According to DFT-PBEsol, cubic Fe₆Al₂O (space group Fm3̄m) (spins 120° order) (remark: doubtful) has an energy difference E − E(ferromagnetic start) of 37.76 meV per Fe atom.